{"formula": "Ag3AuZn2", "sg": "C2/m", "xc": "r2SCAN meta-GGA", "enthalpy of formation [eV atom⁻¹]": -0.05}
{"formula": "Zr2TiN4", "sg": "P21/m", "xc": "r2SCAN meta-GGA", "volumetric mass density [g/cm3]": 6.02, "energy above the convex hull of competing phases [meV/atom]": 61, "E_coh per atom [eV atom⁻¹]": 6.74}
{"formula": "LiP5", "sg": "Pna21", "xc": "r2SCAN meta-GGA", "electron effective mass [m0]": 0.47}
{"formula": "Pd7Ga", "sg": "Fm-3m", "xc": "r2SCAN meta-GGA", "enthalpy of formation [eV atom⁻¹]": -0.24}
{"formula": "CsAgIn2Br8", "sg": "P-3", "xc": "r²SCAN+rVV10", "Cs 5p orbital occupancy per atom": 6.0, "barycentre of the filled part of the Cs 5p band referenced to the valence band edge Ev [eV]": -7.21, "Ag 4d orbital occupancy per atom": 9.9, "barycentre of the filled part of the Ag 4d band referenced to the valence band edge Ev [eV]": -1.88, "In 5s orbital occupancy per atom": 0.9, "barycentre of the filled part of the In 5s band referenced to the valence band edge Ev [eV]": -6.34}
{"formula": "LiNi(CO3)(SO4)", "sg": "P21", "xc": "r²SCAN+U", "calculated direct band gap [eV]": 1.00}
{"formula": "tetragonal BPO4 (100) on a cubic LaP (100) substrate", "xc": "r²SCAN+rVV10 with HSE06 band edges", "valence band offset of the film with respect to the substrate [eV]": -8.07, "conduction band offset of the film with respect to the substrate [eV]": 1.50}
{"formula": "CaTi2S4", "sg": "P-1", "xc": "r2SCAN meta-GGA", "enthalpy of formation [eV atom⁻¹]": -1.82}
{"formula": "SrSi(AsO4)2", "sg": "C2/m", "xc": "r²SCAN shifted to the HSE06 gap", "direct absorption edge (α = 1 μm⁻¹) [eV]": 5.88, "calculated optical absorption onset relative to Eg [eV]": 0.32, "direct absorption edge (α = 10 μm⁻¹) [eV]": 6.99, "direct optical absorption coefficient α at λ = 589 nm [per μm]": 0.00, "ideal PCE at 0.5 μm absorber thickness (direct transitions only) [%]": 0.0}
{"formula": "Sc2Ir5SiB2", "sg": "P4/mbm", "xc": "HSE06 with spin–orbit coupling", "intrinsic Seebeck coefficient at 300 K [uV/K]": -15, "intrinsic Seebeck coefficient at 600 K [uV/K]": -31, "intrinsic Seebeck coefficient at 900 K [uV/K]": -44}
{"formula": "BaBi6O4(PO4)4", "sg": "P-1", "xc": "r2SCAN meta-GGA", "√⟨u_a²⟩ of Ba at 298 K [angstrom]": 0.087, "rms displacement of Ba along the b axis at 298 K [angstrom]": 0.098, "rms vibrational amplitude of barium in the c direction at 298 K [angstrom]": 0.099, "√⟨u_a²⟩ of Bi at 298 K [angstrom]": 0.089, "rms displacement of Bi along the b axis at 298 K [angstrom]": 0.089, "rms vibrational amplitude of bismuth in the c direction at 298 K [angstrom]": 0.102}
{"formula": "SrPd2Ge2", "sg": "I4/mmm", "xc": "r2SCAN meta-GGA", "unscreened intraband plasma energy [eV]": 5.45, "minimum principal-axis bare plasma energy ħω_p,min [eV]": 5.36, "ħω of the lowest plasmon [eV]": 14.12, "−ε′/ε″ (633 nm)": 0.40, "total solar absorptance of an opaque surface [%]": 40, "visible light transmission (VLT) through a 10 nm film [%]": 50}